Calculated properties

Q: What does r2SCAN with HSE06 band edges give for K on the Ga site in zinc-blende gallium monoarsenide (#216) (remark: further charges may be stable)?
A: The charge-state transition level (0/-) referenced to the VBM is 0.54 eV, the charge-state transition level (0/-) under the CBM is 0.81 eV, the charge-state transition level (-/2-) referenced to the VBM is 0.78 eV and the charge-state transition level (-/2-) under the CBM is 0.58 eV.

Task: estimate the DFT-HSE06 result for Fe on the Ti site in O-Ti glass (33.3 at.% Ti, balance O) (mean across sites) (remark: this method failed its lab check; a learned potential made the glass).
Answer: effective correlation energy U for charge state -1 2.03 eV

Q: What does DFT-HSE06 give for alpha-samarium sesquisulfide (spin-unpolarized)?
A: The ΔEf is -2.33 eV per atom.
Experimentally, Sm2S3 (phase not stated) has a formation enthalpy of -1058 kJ/mol, or -2.193 eV/atom (298.15 K).

Task: estimate the DFT-r2SCAN result for TlSr2IO6 (R3).
Answer: E_above_hull 96 meV atom⁻¹, cohesion energy 4.07 eV per atom, theoretical density 5.85 g/cm³ and ΔHf (incl. SOC) -1.647 eV per atom

Task: estimate the r2SCAN+rVV10 result for P63/mmc Mg(0001) on Im-3m V(111).
Answer: work of separation 2.44 J/m², shortest interatomic distance across the interface 2.71 Å and work function of the film minus that of the substrate -0.0393 eV

Task: estimate the DFT-r2SCAN result for Ag₂Au₆Zn₃ (#12).
Answer: 4d orbital population per Ag atom (occupied states) 9.9, silver 4d band centre (filled states only, Fermi level at zero) -4.92 eV, 5d orbital population per Au atom (occupied states) 9.8, gold 5d band centre (filled states only, Fermi level at zero) -4.68 eV, 3d orbital population per Zn atom (occupied states) 10 and zinc 3d band centre (filled states only, Fermi level at zero) -7.74 eV

Q: What does DFT-r2SCAN give for LaCu₃Zn (#107)?
A: The interband part of Im ε(ω) at a photon energy of 0.5 eV is 92, the interband part of Im ε(ω) at a photon energy of 0.75 eV is 73, the interband part of Im ε(ω) at a photon energy of 1 eV is 46, the interband part of Im ε(ω) at a photon energy of 1.25 eV is 32, the interband part of Im ε(ω) at a photon energy of 1.5 eV is 24 and the interband part of Im ε(ω) at a photon energy of 2 eV is 12.

Task: estimate the DFT-r2SCAN result for the (100) surface plane of LiGe₂N₃ (#36) (terminated by N over Ge).
Answer: displacement of surface nitrogen atoms away from the middle of the slab 0.02 Å